Within r2SCAN, RbTcO$_3$ (P$\bar{1}$) is found to have a m$_e$* of 11.00 mₑ.